DFT results

| Compound | Functional | Remark | Effective work function (EWF) [eV] |
|---|---|---|---|
| crystalline Ti3Os/amorphous hafnium oxide gate stack, with 4.5 O/nm² at the interface | r2SCAN | a learned potential made the glass; this method failed its lab check | 3.739 |